DFT (r2SCAN) gives chalcopyrite lithium indium telluride in I-42d a magnetic moment of 0.00 μB/atom.